| Crystal | Space group | System | Theory | Workfunction [eV] |
|---|---|---|---|---|
| Fe2GaB2 | Cmcm | (010) surface | r2SCAN | 4.53 |